Simulation summary

1. SrTh2GeSe3 in Cc: r2SCAN+rVV10 unit-cell volume 729.1 Å³, number of atoms in the cell 28, volume per atom 26.04 Å³
2. NbNi2Zn in Fm-3m: r2SCAN unit cell volume 206.6 Å³, number of atoms in the cell 16
3. La2NCl3 in Ibam: r2SCAN unit cell volume 592.8 Å³, number of formula units Z 4
4. wurtzite cadmium oxide in P63mc: r2SCAN unit cell volume (Z = 2) 65.88 Å³
5. SnP in C2/m: optB88-vdW volume of the unit cell (Z = 12) 636.1 Å³, volume per atom 26.50 Å³
6. Fe3CoB2 in Fmm2: PET-OMat-S (machine-learned potential) volume of the unit cell (Z = 4) 214.8 Å³
7. Zn4SeS2Te in I-4: PET-MAD-S 1.6 (machine-learned potential) volume of the unit cell 358.3 Å³, number of formula units Z 2
8. defect chalcopyrite zinc thiogallate: CHGNet 0.3.0 (machine-learned potential) cell volume V (14 atoms) 307.7 Å³
9. TaMoSiC3 in Cm: r2SCAN+D3(BJ)-ATM conventional cell volume 147.7 Å³, number of atoms in the cell 12
10. cubic Laves phase YCo2: r2SCAN cell volume 369.1 Å³, number of atoms in the cell 24, volume per atom 15.38 Å³
11. Ag2F9 in P321: PBE volume of the unit cell 180.8 Å³, number of atoms in the cell 11
12. Ca2MgO3 in P-3m1: WC conventional cell volume 72.71 Å³, number of atoms in the cell 6, volume per atom 12.12 Å³